DFT results

## SnSi5Ge5C in No. 8
DFT-PBEsol results
unit cell volume (24 atoms): 486.4 Å³
volume per atom: 20.27 Å³